Calculated properties

FrCu3S2 (P-3m1) by r²SCAN+rVV10 -> density of states effective mass for electrons 1.2 m₀, effective conduction band density of states (300 K) 3.3e+19 cm⁻³, gap to the next-higher conduction band 1.69 eV, m_h 0.96 m₀, effective hole mass for density of states calculations 1.7 m₀, effective density of states in the valence band at 300 K 5.4e+19 cm⁻³
amorphous Fe61Co19Zr14B6 by r2SCAN (remark: a learned potential made the glass; this method failed its lab check) -> lattice thermal conductivity at 300 K 0.82 W/(m K)
K3BrCl2F6 (C2/m) by PBEsol -> electron band mass 1.19 m₀
ordered ScRh2In0.5Ga0.5 (P4/mmm) by r2SCAN -> bare Drude plasma energy 3.02 eV, lowest-energy plasmon 13.61 eV, Q_LSP (−ε′/ε″) at 633 nm 0.16, absorptance averaged over the solar spectrum in the opaque limit 46 %, visible light transmittance of a 10 nm film 35 %, bandwidth of hyperbolic dispersion 0.00 eV
SbTe (Imm2) by HSE06 -> theoretical band gap with SOC 0.00 eV
Ba4CaHf3O12 (Im-3m) by r2SCAN -> J_s 0.077 T, Fermi-level spin polarization -99 %
Sr5Ca3Mn7TiO24 (Cm) by r²SCAN+U -> effective density of states in the valence band at 300 K 9.7e+19 cm⁻³, energy separation to the next valence band of the same spin 0.02 eV, energy offset to the valence-band maximum of the other spin channel 0.05 eV
FeZr6Cl14 (Cmce), at 300 K by r²SCAN+rVV10 -> lattice contribution to the thermal conductivity along a within one grain of size 100 nm 1.0 W/(m K), intragranular κ_lat along the b axis (grain size 100 nm) 0.85 W/(m K), intragranular κ_lat along the c axis (grain size 100 nm) 1.1 W/(m K)